Calculated properties

With r²SCAN and HSE06, we obtain for VBaS3 (Cc, #9) an elastic modulus c44 of 18.6 GPa, an elastic modulus c55 of 13.8 GPa, an elastic modulus c66 of 24.9 GPa, an elastic modulus c15 of 8.1 GPa, an elastic modulus c25 of 1.8 GPa and an elastic modulus c35 of 7.9 GPa.

With GGA-PBEsol, we obtain for Y2HfTiZn12 (P-6m2) a formation enthalpy of -0.2 eV/atom.

Calculations on the (11-20) PdSrSb surface (P6_3/mmc, #194) (thickness t = 9.0 Å) with BEEF-vdW yield an electron work function of 4.2 eV.

Calculations on Zr vacancy in amorphous ZrO2 (mean over sites) with HSE (remark: this method failed its lab check; a learned potential made the glass) yield an effective Hubbard correlation energy U of the defect in the -3 charge state of -0.59 eV.

Calculations on Cu2InIrO6 (C2/c) with r²SCAN+U yield an E above hull of 139 meV/atom, a ρ of 7.43 g cm⁻³ and a formation energy E_f calculated with spin–orbit coupling (SOC) of -1.007 eV/atom.

Calculations on BeMg3Se2Te2 (Pmm2) with HSE yield a calculated minimum direct band gap of 2.876 eV.

Calculations on GeN2H4F2 (C2/m, #12) with r²SCAN+rVV10 yield an E above hull of 0.0 meV/atom, a cohesive energy of the solid of 3.87 eV/atom and a ρ of 3.30 g cm⁻³.

With r²SCAN+rVV10 with HSE06 band edges, we obtain for N on Se's site in Bi4Se3S3 (Pmc21) (site 2a at 0 0.05 0.71, in the growth that favours it most) (remark: further charges may be stable) a defect formation enthalpy with the Fermi energy at midgap of 2.86 eV.

Calculations on the (100) double perovskite Ti2FeCaO6 surface (terminated by Ca2Fe2O4 over 3 O, from the bulk band edges) with HSE yield a surface ionization potential (IP) of 3.7 eV.

With r²SCAN, we obtain for Ni4Au3Si (P4/mmm, #123) (pressure: 9 GPa) (remark: doubtful: the average over energy may be far from the value at the Fermi level itself, and can even change the other way) a near-Fermi-level density of states (DOS, window half-width ≈ 0.2 eV) of 0.797 states/eV per atom.

Calculations on MgLaSi (I4/mmm, #139) with r²SCAN yield an imaginary part of the interband dielectric function at 0.5 eV of 37, an imaginary part of the interband dielectric function at 0.75 eV of 30, an imaginary part of the interband dielectric function at 1 eV of 21, an imaginary part of the interband dielectric function at 1.25 eV of 18, an imaginary part of the interband dielectric function at 1.5 eV of 16 and an imaginary part of the interband dielectric function at 2 eV of 17.

With PBEsol+DMFT at 600 K with U = 7.7 eV, we obtain for Ru2Sr7O12 (R32, #155) (u: 7.7, double counting: following, bands: pbesol, kelvin: 600) a spectral weight on magnetic ions normalised to the total at the poorer edge of the DMFT energy gap, assigned 0 if there is no gap or a broad band sets it of 47 %.